First-principles data

orthorhombic ZnAlAsS (I2₁2₁2₁) / DFT-r2SCAN / density 3.88 g/cm³ / energy above competing phases 33 meV/atom / cohesive energy 3.49 eV/atom
tetragonal Ca₂Ni₃PtGe₄ (P-4m2) / DFT-r2SCAN / density 7.41 g/cm³
tetragonal NiBeSi (P4/nmm) / DFT-r2SCAN / density 4.49 g/cm³ / cohesive energy 4.51 eV/atom / states at Fermi level 0.374 per eV per atom
trigonal Ga₇Ge₂ (P-31m) / DFT-r2SCAN / density 6.37 g/cm³ / energy above competing phases 239 meV/atom / cohesive energy 2.83 eV/atom / states at Fermi level 0.38 per eV per atom